Computed values

- MoAl5 [R-3c]: r2SCAN bulk modulus 132 GPa
- Ag6SeSF2 [P1, no. 1]: r2SCAN gap slope with pressure -28.3 meV/GPa, theoretical gap slope with log volume 1.23 eV, theoretical least direct gap slope with log volume -0.19 eV, hydrostatic bulk modulus 43.3 GPa
- SnSTe [P-3m1, no. 164]: LDA density of states within about 0.2 eV of the Fermi level 0.377 states/eV per atom
- CsHgAsO4 [P-1]: r2SCAN mean Bader basin volume (Cs) 37.0 Å³, mean Bader basin volume (Hg) 21.7 Å³, mean Bader basin volume (As) 7.9 Å³, mean Bader basin volume (O) 17.0 Å³
- VRh2Au2 [I4/mmm, no. 139]: r²SCAN with spin–orbit coupling orbital moments (spins along c, V) 0.008 μB, orbital moments (spins along c, Rh) 0.001 μB, orbital moments (spins along a, V) -0.001 μB, orbital moments (spins along a, Rh) 0.008 μB
- Lu2Si2O7 [Fd-3m]: MACE-MPA-0 (machine-learned potential) formation energy -3.31 eV/atom
- orthorhombic HgO, +0.75% [100] uniaxial strain: r²SCAN+D3(BJ) lowest optical phonon at the zone centre (negative if imaginary) 37.93 cm⁻¹
- K2SeI6 [I4/m]: r²SCAN+rVV10 energy above hull 25 meV/atom, cohesive energy 2.22 eV/atom, density 4.39 g/cm³, formation energy with spin-orbit coupling -0.740 eV/atom
- SnBi2 [C2/m, no. 12]: r²SCAN+rVV10 width of hyperbolic range 0.00 eV, mean interband ε2 from 800 to 2500 nm 63
- AgAlGeSe4 [I-4, no. 82]: r²SCAN+rVV10 elastic constant (C16) -0.9 GPa
- BaMgZnGa2(100) surface [I-4m2, no. 119], 6.8 Å thick film: v2-sregTM work function 3.22 eV
- Cr2NiIr5 [I4/mmm, no. 139]: PBEsol elastic constant C13 220.5 GPa, elastic constant C33 506.1 GPa, elastic constant C44 245.3 GPa, largest spin moment on one atom 1.656 μB, Poisson's ratio (Hill average) 0.238, longitudinal speed of sound in a polycrystal 5.791 km/s
- SrAuSi [P213, no. 198]: r2SCAN reflectance (450 nm) 42 %, reflectance (550 nm) 43 %, reflectance (633 nm) 46 %, reflectance (650 nm) 47 %
- Ra2MgF6 [I4/mmm, no. 139]: r2SCAN mean Bader basin volume (Ra) 26.0 Å³, mean Bader basin volume (Mg) 4.5 Å³, mean Bader basin volume (F) 14.2 Å³
- alpha-AgGaO2, +2% [11-20] uniaxial strain: PBEsol lowest optical phonon at the zone centre (negative if imaginary) 84.59 cm⁻¹
- NaLiMgSe2 [P3m1, no. 156]: HSE06 theoretical least direct gap 3.10 eV, theoretical band gap with spin-orbit coupling 2.97 eV, theoretical least direct gap with spin-orbit coupling 2.97 eV